Calculated properties

Within HSE06, ThP2N4 [C2] is found to have a calculated band gap of 3.01 eV.
Within r2SCAN, Eu2BiVO6 [Cmc21] is found to have a calculated band gap of 0.13 eV.
CuFeSe2 [P-42m] (on the r2SCAN structure) was studied in r2SCAN0, where its calculated band gap equals 2.45 eV.
Within r2SCAN+D3(BJ), Hf2PtSe4Te2 [Cm] is found to have a calculated band gap of 0.51 eV.
ZnInGaSe3Te [P1] (P1 order with 100% unlike pairs) was studied in GW (G0W0@r2SCAN), where its calculated band gap equals 2.17 eV.
CdTi4N3 [P63/mmc] was studied in HSE06, where its calculated band gap equals 0.00 eV.
Ga2B2N3As [Imm2] (on the lattice of Al2B2N3As) was studied in HLE16, where its calculated band gap equals 2.05 eV.
Within PBE0, YVO4 [I41/amd] is found to have a calculated band gap of 5.36 eV. Experimentally, it has a band gap of 3.7 eV (phosphor host, Eu activated).
Within HSE06, BaTm2Se4 [Pnma] (remark: 4f levels left out) is found to have a calculated band gap of 2.10 eV.
Within HSE06, C12H19N3O4 [Pc] is found to have a calculated band gap of 2.80 eV.
CsAgHfF6 [P312] was studied in HSE06, where its calculated band gap equals 5.46 eV.
KBiCu2F8 [I422] was studied in HSE06, where its calculated band gap equals 4.80 eV.